Computed values

- Tl$_{4}$Y$_{3}$InS$_{8}$ (R-3m): r2SCAN+rVV10 calculated electronic band gap E$_{g}$ with SOC included 0.26 eV
- PtVSe5 (Cmcm): r2SCAN+rVV10 calculated electronic band gap E$_{g}$ with SOC included 0.00 eV